[r²SCAN+rVV10] Cr1 Se3 Si1 (space group R-3): volume of the unit cell (hexagonal axes, Z = 6) = 661.8 Å³, volume per atom = 22.06 Å³
[DFT-PBEsol] Cu2 La1 O4 Sc1 (space group C2/m) (remark: doubtful: it relaxed to a cell whose proportions differ from the given one's by over 8%): volume of the unit cell (16 atoms) = 243.9 Å³
[r²SCANh] Al1 As3 Ga3 Sb1 (space group P3m1): volume of the unit cell = 192.7 Å³, number of formula units Z = 1, volume per atom = 24.09 Å³
[DFT (r2SCAN)] Gd1 Ge1 Ta2 (space group Cmcm): volume of the unit cell = 330.4 Å³, number of atoms in the cell = 16
[PET-OMat-S (machine-learned potential)] As1 Se3 Tl3 (space group R3m): volume of the unit cell (hexagonal axes) = 658.5 Å³, number of atoms in the cell = 21, volume per atom = 31.35 Å³
[DFT (LDA)] Al2 As1 P1 (space group P3m1): volume of the unit cell = 169.6 Å³, number of formula units Z = 2, volume per atom = 21.20 Å³
[DFT-PBEsol] Ag3SBr (space group Fmm2): volume of the unit cell = 846.0 Å³, number of formula units Z = 8
[DFT-PBE] cubic BaZrO₃ (space group Pm-3m): volume of the unit cell = 76.01 Å³, number of formula units Z = 1
[PET-OMat-S (machine-learned potential)] PrScSb (space group I4/mmm): volume of the unit cell = 335.8 Å³, number of formula units Z = 4
[HSE12s+SOC] C4 Pt1 Si4 Sn1 (space group P3m1): volume of the unit cell (10 atoms) = 125.3 Å³
[DFT-PBEsol] Ge4 S1 Te3 (space group Pm): volume of the unit cell = 198.1 Å³, number of formula units Z = 1
[hybrid DFT (HSE06)] Rh1 Y3 Zn2 (space group P4/mmm): volume of the unit cell (Z = 1) = 132.0 Å³